Computed values

At the r2SCAN meta-GGA level, a (101)-oriented surface of V<sub>4</sub>SiSb<sub>2</sub> (space group I4/mcm) (outermost layer V, subsurface Sb) shows a work function Φ of 4.2 eV.

At the DFT (PBEsol) level, a (100)-oriented surface of Fe<sub>2</sub>Pt<sub>2</sub>Ni<sub>3</sub> (space group C2/m) (t<sub>film</sub> = 8.1 Å) shows a work function Φ of 4.7 eV.

At the r²SCAN+rVV10 level, the (11-22) surface of LaGe2 (space group P6/mmm) shows a work function Φ of 3.7 eV.

According to r2SCAN meta-GGA, the (100) surface of SrIrIn5 (space group P4/mmm) (ending in 3 In over SrIrIn2) has a work function Φ of 4.3 eV.

At the r2SCAN meta-GGA level, a (31-1)-oriented surface of La<sub>2</sub>Al<sub>7</sub> (space group C2/m) shows a work function Φ of 3.8 eV.

At the r²SCAN+rVV10 level, a (0001)-oriented surface of Bi<sub>2</sub>AsTe (space group R-3m) (outermost layer Bi, subsurface As) shows a work function Φ of 4.1 eV.

According to r2SCAN meta-GGA, a (10-14)-oriented surface of Sc<sub>2</sub>SiBSe (space group P6<sub>3</sub>/mmc) has a work function Φ of 3.8 eV.

According to r²SCAN+rVV10, a (11-20)-oriented surface of Nb<sub>5</sub>Ge<sub>3</sub>C (space group P6<sub>3</sub>/mcm) has a work function Φ of 4.6 eV.

At the r2SCAN meta-GGA level, a (410)-oriented surface of Pt<sub>2</sub>Ge<sub>3</sub> (space group Pnma) shows a work function Φ of 4.8 eV.

According to rev-vdW-DF2, the (110) surface of Mg2Rh3In (space group P4/mmm) (8.9 Å film) has a work function Φ of 4.6 eV.

According to r2SCAN meta-GGA, a (201)-oriented surface of ScPtGe (space group Pnma) has a work function Φ of 3.9 eV.

At the HSE06 hybrid DFT level, a neutral Rh vacancy (V<sub>Rh</sub>) in a sheet of GeRhTe<sub>3</sub> (cell size N<sub>atoms</sub> = 30) (remark: doubtful: a missing or small moment may come from starting with too little spin, or none) shows a work function Φ of 5.2 eV.

According to DFT (PBEsol), a (110)-oriented surface of Sr<sub>3</sub>CaZn<sub>2</sub> (space group P4/mmm) (t<sub>film</sub> = 5.5 Å) has a work function Φ of 2.7 eV.

At the DFT (PBEsol) level, a (100)-oriented surface of PdZrSb<sub>2</sub> (space group P4/nmm) (t<sub>film</sub> = 6.3 Å) shows a work function Φ of 4.4 eV.

At the r2SCAN meta-GGA level, the (101) surface of ZrTaSb (space group I4/mmm) (ending in half a plane of Ta over Sb) shows a work function Φ of 4.2 eV.

According to DFT (PBEsol), a (101)-cut slab of NbPd (approx. thickness: 9 Å, orientation: {111} (parent cubic basis), substitution: Ta for outermost Nb) has a work function Φ of 4.9 eV.

According to r2SCAN meta-GGA, a (112)-oriented surface of YPd<sub>2</sub>B<sub>2</sub>C (space group I4/mmm) (outermost layer B, subsurface YPd<sub>2</sub>C) has a work function Φ of 4.1 eV.

At the r2SCAN meta-GGA level, a (101)-oriented surface of Cu<sub>3</sub>MnS<sub>4</sub> (space group I-42m) (outermost layer a half layer of Cu, subsurface S, Cu, S and Mn) shows a work function Φ of 5.8 eV.

According to r2SCAN meta-GGA, a (100)-oriented surface of Hf<sub>2</sub>Ti<sub>2</sub>N<sub>3</sub> (space group C2/m) (outermost layer Hf, subsurface Ti) has a work function Φ of 4.7 eV.

According to r2SCAN meta-GGA, a (210)-oriented surface of Y<sub>3</sub>Ru<sub>4</sub>Ge<sub>13</sub> (space group Pm-3n) (outermost layer 2 Ge, subsurface 2 Ge (out of 3 Ge) and Ge) has a work function Φ of 4.3 eV.

According to r²SCAN+SOC, a (100)-oriented surface of Ta<sub>8</sub>Ru (space group I4/mmm) (t<sub>film</sub> = 9.7 Å) has a work function Φ of 3.9 eV.

According to r2SCAN meta-GGA, the (310) surface of Pd7Au3 (space group C2/m) has a work function Φ of 5.2 eV.

According to r2SCAN meta-GGA, a (001)-oriented surface of ScTi<sub>5</sub>N<sub>4</sub> (space group C2/m) (outermost layer Ti, subsurface N and Ti) has a work function Φ of 4.0 eV.

At the r2SCAN meta-GGA level, a (100)-oriented surface of Sr<sub>3</sub>YMg<sub>4</sub> (space group P4/mmm) (outermost layer a half layer of Mg, subsurface Sr<sub>3</sub>Y) shows a work function Φ of 3.1 eV.